{"compound": "Co3Sb4O6F6", "space_group": "I-43m", "method": "r2SCAN", "unit cell volume [Å³]": 547.2, "number of formula units Z": 2, "volume per atom [Å³]": 14.40}
{"compound": "Sr2YSbO6", "space_group": "P21/c", "method": "r2SCAN", "cell volume [Å³]": 281.2, "number of atoms in the cell": 20, "volume per atom [Å³]": 14.06}
{"compound": "Li3MgGe", "space_group": "R3m", "method": "r²SCAN+rVV10", "unit cell volume (hexagonal axes, Z = 3) [Å³]": 252.4, "volume per atom [Å³]": 16.83}
{"compound": "Zn2SeTe", "space_group": "P2", "method": "PBEsol", "cell volume [Å³]": 270.8, "number of formula units Z": 3}
{"compound": "ordered Mg2Sn0.5Si0.5O4", "space_group": "F-43m", "method": "SCAN", "volume of the unit cell (56 atoms) [Å³]": 576.7, "volume per atom [Å³]": 10.30}
{"compound": "GaZnHfMg", "space_group": "Pmmm", "method": "rVV10", "unit cell volume (4 atoms) [Å³]": 71.81, "volume per atom [Å³]": 17.95}
{"compound": "TiCdRb2S4", "space_group": "Pmmn", "method": "r²SCAN+rVV10", "volume of the conventional unit cell [Å³]": 476.3, "number of formula units Z": 2, "volume per atom [Å³]": 29.77}
{"compound": "Si2CGe", "space_group": "I-42d", "method": "PET-OMat-S (machine-learned potential)", "unit cell volume [Å³]": 241.8, "number of atoms in the cell": 16}
{"compound": "In4GaN5", "space_group": "R3m", "method": "PBEsol", "unit cell volume (hexagonal axes) [Å³]": 440.6, "number of atoms in the cell": 30, "volume per atom [Å³]": 14.69}
{"compound": "TiMg2GeS6", "space_group": "R3", "method": "MACE-MPA-0 (machine-learned potential)", "cell volume V (hexagonal axes, 30 atoms) [Å³]": 585.3}
{"compound": "FeBi2O6", "space_group": "Pnnm", "method": "r2SCAN", "cell volume V [Å³]": 258.4, "number of formula units Z": 2, "volume per atom [Å³]": 14.36}
{"compound": "Zr3ScO", "space_group": "Pm-3m", "method": "r2SCAN", "unit cell volume [Å³]": 94.20, "number of atoms in the cell": 5, "volume per atom [Å³]": 18.84}
{"compound": "InScYN3", "space_group": "P3m1", "method": "PBEsol", "unit-cell volume (6 atoms) [Å³]": 75.98}
{"compound": "ordered ZrAgAl0.75Ga0.25", "space_group": "Imm2", "method": "HSE06", "volume of the conventional unit cell (24 atoms) [Å³]": 445.9}
{"compound": "Ga4In2NSb5", "space_group": "P3m1", "method": "LDA", "cell volume [Å³]": 322.7, "number of formula units Z": 1}
{"compound": "scheelite-type WBaO4", "method": "PBEsol", "unit cell volume [Å³]": 394.5, "number of atoms in the cell": 24, "volume per atom [Å³]": 16.44}